We ran r2SCAN on SrMg6Al2 (No. 123) and found that its V/N is 24 Å3/atom.

We ran r2SCAN on Nb6MnAl2 (P-62m) and found that its V/N is 17 Å3/atom.